[PBEsol] ScP2O6F [I-42d]: computed band gap = 5.20 eV
[LDA] magnesium dichloride (MgCl2) [Pnma]: 1/α at 30.4 nm (TDDFT) = 381.9 nm, 1/α at 58.4 nm (TDDFT) = 11.6 nm, reflectivity at 30.4 nm (TDDFT) = 0.26 %, reflectivity at 58.4 nm (TDDFT) = 9.5 %, ratio of the absorption depth at 30.4 nm to that at 58.4 nm = 32.9
[HSE06] LiCu3S2 [P-4m2]: computed band gap = 1.17 eV
[r²SCAN] Th2Be2I [P6_3/mmc]: volume = 23.9 Å^3/atom
[r²SCAN+U+rVV10] vanadium dioxide(M1) [P2_1/c]: crystallographic density Dx = 4.68 g cm⁻³, decomposition energy (negative if stable) = -23 meV/atom [measured: density 4.65 g/cm³ (monoclinic, X-ray density)]
[PBEsol] Ti4In2ON [P-3m1]: intrinsic resistivity at 300 K = 67.9 uOhm cm
[PBEsol] YN [Fm-3m], on the lattice of ScN (remark: doubtful): electronic density of states near the Fermi level (within about 0.2 eV) = 0.049 states/eV per atom
[PET-OMAD-S (machine-learned potential)] WSTe [F-43m]: modulus of rigidity (Hill average) = 23.96 GPa, VRH-averaged elastic modulus E = 64.24 GPa, C11 = 91.80 GPa, C12 = 54.71 GPa, C44 = 28.44 GPa, Poisson's ratio (Voigt–Reuss–Hill average) = 0.340